When ordered SrS$_{0.8}$Se$_{0.2}$ (space group C2/m, no. 12) is calculated with MACE-MPA-0 (machine-learned potential), the unit cell volume (20 atoms) is 570.5 Å³ and the volume per atom is 28.52 Å³.
We ran r2SCAN on Ca$_{3}$Ge$_{2}$O$_{14}$Sc$_{3}$Ta (space group P321, no. 150) and found that its unit cell volume (Z = 1) is 309.7 Å³ and its volume per atom is 13.47 Å³.
We ran r2SCAN on AgAu$_{6}$Mg$_{3}$ (space group P2$_{1}$/m, no. 11) and found that its unit-cell volume is 347.2 Å³, its number of formula units Z is 2 and its volume per atom is 17.36 Å³.
When CaLi$_{2}$S$_{4}$Si (space group I$\bar{4}$2m, no. 121) is calculated with r2SCAN, the unit-cell volume is 309.3 Å³ and the number of atoms in the cell is 16.
We ran r2SCAN on AgAlZn$_{2}$ (space group Pmmn, no. 59) and found that its conventional cell volume is 123.0 Å³ and its number of atoms in the cell is 8.
We ran SevenNet-0 (machine-learned potential) on Al$_{2}$La$_{4}$O (space group I4/mmm, no. 139) and found that its cell volume is 404.6 Å³, its number of formula units Z is 2 and its volume per atom is 28.90 Å³.
We ran r2SCAN on Ba3SiO5 (space group P-43m) and found that its unit-cell volume is 165.3 Å³ and its number of formula units Z is 1.
We ran GFN1-xTB (tight binding) on α-Ga$_{2}$O$_{3}$ and found that its cell volume V (hexagonal axes) is 312.6 Å³, its number of atoms in the cell is 30 and its volume per atom is 10.42 Å³.
We ran PBE on PtRuSr (space group Imma, no. 74) and found that its cell volume is 239.3 Å³ and its number of formula units Z is 4.
We ran revPBE+D3 on Cd$_{3}$HgSTe$_{3}$ (space group Imm2, no. 44) and found that its volume of the conventional unit cell (32 atoms) is 1019 Å³ and its volume per atom is 31.84 Å³.
We ran r2SCAN on As$_{4}$Na$_{3}$Pd$_{4}$ (space group Pmmm, no. 47) and found that its volume of the unit cell is 216.8 Å³ and its number of formula units Z is 1.
When BNi$_{2}$Rh$_{3}$Ti$_{3}$ (space group P$\bar{6}$2m, no. 189) is calculated with vdW-DF2, the unit cell volume is 123.3 Å³ and the number of formula units Z is 1.
We ran PW91 on HfO$_{6}$Sn$_{2}$Ti (space group Amm2, no. 38) and found that its volume of the conventional unit cell is 278.4 Å³ and its number of formula units Z is 2.
We ran HSE06 on Cs2SrMnI6 (space group Fm-3m) and found that its conventional cell volume (40 atoms) is 1849 Å³.
We ran r2SCAN+rVV10 on Ti3MoTe3O2F16 (space group P1) and found that its cell volume is 794.0 Å³ and its number of formula units Z is 2.
When RbBiS2 (space group R3m) is calculated with r2SCAN+rVV10, the unit-cell volume (hexagonal axes) is 341.2 Å³, the number of atoms in the cell is 12 and the volume per atom is 28.43 Å³.
When Br$_{3}$Cs$_{2}$K (space group P$\bar{3}$m1, no. 164) is calculated with MS0, the volume of the unit cell is 269.0 Å³ and the number of formula units Z is 1.
When cubic F$_{3}$MgRb is calculated with PBEsol, the conventional cell volume (Z = 1) is 67.00 Å³.
We ran PBEsol on CuMnSb (space group I-4m2) and found that its cell volume V (Z = 2) is 106.9 Å³.
We ran PBEsol on Si$_{2}$VZr (space group Pmn2$_{1}$, no. 31) and found that its unit cell volume is 120.5 Å³ and its number of formula units Z is 2.
We ran PBEsol on rhombohedral FLaO (space group R$\bar{3}$m, no. 166) and found that its volume of the unit cell (hexagonal axes) is 280.4 Å³ and its number of atoms in the cell is 18.
When ordered Ga$_{0.5}$Al$_{0.5}$Sb (space group P3m1, no. 156) is calculated with PET-MAD-S 1.6 (machine-learned potential), the cell volume V is 116.9 Å³ and the number of atoms in the cell is 4.
When CuSiO3 (space group Pmma) is calculated with r2SCAN+D3(BJ) (remark: not the ground state), the cell volume is 112.1 Å³, the number of atoms in the cell is 10 and the volume per atom is 11.21 Å³.
We ran r2SCAN on AlCZr$_{2}$ (space group R$\bar{3}$m, no. 166) and found that its cell volume (hexagonal axes, 12 atoms) is 207.6 Å³.
We ran PBEsol on LaScAl2O6 (space group P4/mmm) and found that its cell volume V (10 atoms) is 101.0 Å³.
When MoO$_{8}$V$_{2}$ (space group Cm, no. 8) is calculated with r2SCAN, the volume of the unit cell (22 atoms) is 291.9 Å³.
We ran r2SCAN on Ti4VC4N (space group I4/m) and found that its conventional cell volume (Z = 2) is 195.6 Å³.
When Ge$_{3}$Sn$_{5}$ (space group I$\bar{4}$2m, no. 121) is calculated with SevenNet-l3i5 (machine-learned potential), the volume of the unit cell is 491.5 Å³ and the number of formula units Z is 2.
We ran PBEsol on Br$_{6}$Cs$_{2}$GeSn (space group P4/mmm, no. 123) and found that its volume of the unit cell is 714.6 Å³, its number of formula units Z is 2 and its volume per atom is 35.73 Å³.
When Au$_{3}$Bi$_{4}$La$_{3}$ (space group I$\bar{4}$3d, no. 220) is calculated with HSE06, the cell volume V is 1110 Å³, the number of atoms in the cell is 40 and the volume per atom is 27.76 Å³.
We ran MS1 on CoMn (space group Pm$\bar{3}$m, no. 221) and found that its volume of the unit cell is 22.77 Å³ and its number of atoms in the cell is 2.
When Mo63Rh9Al8 (space group P4/mmm) is calculated with r2SCAN, the volume of the conventional unit cell is 1218 Å³ and the number of atoms in the cell is 80.